DFT results

* SrZnSbO in P3m1: r²SCAN+rVV10 cell volume (4 atoms) 92.04 Å³, volume per atom 23.01 Å³
* intermetallic Y$_2$Ru in I4/mcm: r2SCAN cell volume 293.0 Å³, number of atoms in the cell 12
* K(HNO$_3$)$_2$(NO$_3$) in P1: r²SCAN+rVV10 cell volume (Z = 2) 362.1 Å³, volume per atom 12.07 Å³
* NaSrSb (sodium strontium antimonide) in F-43m: PBEsol cell volume 433.4 Å³, number of atoms in the cell 12, volume per atom 36.11 Å³
* Cs3Sn2PbI9 in P-3m1: BLYP+D3 cell volume (Z = 1) 745.6 Å³
* ε-Fe2N-type ditungsten carbide: PBEsol cell volume (9 atoms) 111.0 Å³
* indium(I) selenide in I4/mmm: PBE+D3(BJ) cell volume 189.8 Å³, number of atoms in the cell 6, volume per atom 31.63 Å³
* barium nitride in P-3m1: r2SCAN cell volume 153.8 Å³, number of atoms in the cell 5, volume per atom 30.77 Å³
* NaAlSe$_2$ (sodium aluminum selenide) in I4/mcm: r²SCAN+SOC cell volume 369.8 Å³, number of formula units Z 4
* MnNiTe2O8 in P-3m1: r2SCAN cell volume (Z = 1) 158.8 Å³
* Ni$_2$Se$_3$ (nickel selenide) in Cmcm: r²SCAN+rVV10 cell volume (Z = 4) 405.2 Å³
* MgGePAs in I2$_1$2$_1$2$_1$: PBEsol cell volume 371.3 Å³, number of atoms in the cell 16
* carbon disulfide in Cmce: HSE06+D3 cell volume 354.0 Å³, number of atoms in the cell 12, volume per atom 29.50 Å³
* Ba$_2$Bi$_2$O$_2$S$_3$ in C2/m: HSE06 cell volume (Z = 2) 449.4 Å³, volume per atom 24.97 Å³
* LaMnSbO$_6$ in P312: MS0 cell volume (9 atoms) 118.8 Å³
* intermetallic Co$_5$Os in R32: PBEsol cell volume (hexagonal axes, Z = 3) 193.5 Å³
* Pb$_2$GeSiP$_4$ in I-4: SevenNet-l3i5 (machine-learned potential) (remark: doubtful: it relaxed to a cell whose proportions differ from the given one's by over 8%) cell volume 391.7 Å³, number of formula units Z 2
* SrFe2O4 in C2/m: r2SCAN cell volume 402.6 Å³, number of atoms in the cell 28, volume per atom 14.38 Å³
* intermetallic RuPt$_6$Ni in P4/mmm: PBEsol cell volume 114.1 Å³, number of atoms in the cell 8, volume per atom 14.26 Å³
* ZrPbH$_3$ (zirconium lead hydride) in Cmcm: PET-OMat-S (machine-learned potential) cell volume (20 atoms) 261.0 Å³
* Bi2SnGeO7 in Imma: PBE cell volume 582.2 Å³, number of formula units Z 4
* ThPt6B2 in R-3m: r2SCAN cell volume (hexagonal axes) 422.3 Å³, number of atoms in the cell 27
* C15 ZrMo2 in Fd-3m: PBEsol, at 300 K with vibrations, on the crystal relaxed again in that cell volume (24 atoms) 429.8 Å³
* GeGaSbTe4 in R3m: rVV10 cell volume (hexagonal axes) 632.1 Å³, number of atoms in the cell 21, volume per atom 30.10 Å³